Calculated properties

| Formula | Space group | Case | Method | Result |
|---|---|---|---|---|
| InCd2AgS4 | I-4 | - | HSE06 hybrid DFT | calculated min. direct gap 1.72 eV |
| Zn3P2O8 | P-1 | [010] axis strained uniaxially by -1.5% | HSE06 hybrid DFT | longest center-to-vertex distance in the P coordination polyhedron 1.550 Å; mean strain normal to the load axis 0.558 % |